Computed values

At the DFT-r2SCAN level, half-Heusler hafnium nickel tin (space group No. 216) shows a high-frequency dielectric constant ε∞ of 18.4, a vibrational part of the static dielectric constant of 5.06, an optical index n of 4.29, a refractive index anisotropy (Δn) of 0.000, an electronic zero-frequency reflectivity R(0) of 0.387 and an αel of 11.4 Å³ per formula unit. According to DFT-r2SCAN, Na2S2Zn (space group No. 72) has a high-frequency dielectric constant ε∞ of 3.97, a vibrational part of the static dielectric constant of 6.91, an optical index n of 1.99, a refractive index anisotropy (Δn) of 0.161, an electronic zero-frequency reflectivity R(0) of 0.110 and an αel of 12.4 Å³ per formula unit. At the r2SCAN and PBEsol+U level, Cu2MnS4Si (space group No. 121) shows a high-frequency dielectric constant ε∞ of 7.46, a vibrational part of the static dielectric constant of 2.16, an optical index n of 2.73, a refractive index anisotropy (Δn) of 0.061, an electronic zero-frequency reflectivity R(0) of 0.215 and an αel of 23.9 Å³ per formula unit. According to DFT-r2SCAN, Cu2O5Sc2Se2Sr3 (space group No. 139) has a high-frequency dielectric constant ε∞ of 5.39, an optical index n of 2.32, a refractive index anisotropy (Δn) of 0.126, an electronic zero-frequency reflectivity R(0) of 0.158, an αel of 31.8 Å³ per formula unit and a highest polar longitudinal optical phonon frequency of 812 cm-1. At the DFT-r2SCAN level, BaO5Y2Zn (space group No. 62) shows a high-frequency dielectric constant ε∞ of 4.20, a vibrational part of the static dielectric constant of 15.1, an optical index n of 2.05, a refractive index anisotropy (Δn) of 0.021, an electronic zero-frequency reflectivity R(0) of 0.118 and an αel of 15.3 Å³ per formula unit. According to DFT-r2SCAN, AsGePZn (space group No. 9) has a high-frequency dielectric constant ε∞ of 11.8, a vibrational part of the static dielectric constant of 1.63, an optical index n of 3.44, a refractive index anisotropy (Δn) of 0.070, an electronic zero-frequency reflectivity R(0) of 0.302 and an αel of 15.8 Å³ per formula unit. At the DFT-HSE06 level, CrF6Rb (space group No. 148) shows a high-frequency dielectric constant ε∞ of 2.38, an optical index n of 1.54, a refractive index anisotropy (Δn) of 0.018, an electronic zero-frequency reflectivity R(0) of 0.045 and an αel of 8.98 Å³ per formula unit. According to r2SCAN+U and HSE06, Mn3TeO6 (space group R-3) has a high-frequency dielectric constant ε∞ of 3.76, a vibrational part of the static dielectric constant of 7.83, an optical index n of 1.94, a refractive index anisotropy (Δn) of 0.011, an electronic zero-frequency reflectivity R(0) of 0.102 and an αel of 14.0 Å³ per formula unit. At the r2SCAN+U and HSE06 level, Ba2MnGe2O7 (space group P-421m) shows a high-frequency dielectric constant ε∞ of 3.00, a vibrational part of the static dielectric constant of 6.08, an optical index n of 1.73, a refractive index anisotropy (Δn) of 0.001, an electronic zero-frequency reflectivity R(0) of 0.072 and an αel of 19.2 Å³ per formula unit. According to r2SCAN+U and HSE06, CrMn2O6Ta (space group No. 146) has a high-frequency dielectric constant ε∞ of 4.81, a vibrational part of the static dielectric constant of 17.0, an optical index n of 2.19, a refractive index anisotropy (Δn) of 0.013, an electronic zero-frequency reflectivity R(0) of 0.140 and an αel of 14.6 Å³ per formula unit. According to DFT-HSE06, thortveitite-type zinc pyrophosphate has a high-frequency dielectric constant ε∞ of 2.94, an optical index n of 1.71, a refractive index anisotropy (Δn) of 0.027, an electronic zero-frequency reflectivity R(0) of 0.069 and an αel of 11.1 Å³ per formula unit. According to DFT-HSE06, CaO6SrTi2 (space group No. 63) has a high-frequency dielectric constant ε∞ of 5.07, an optical index n of 2.25, a refractive index anisotropy (Δn) of 0.026, an electronic zero-frequency reflectivity R(0) of 0.148 and an αel of 15.9 Å³ per formula unit.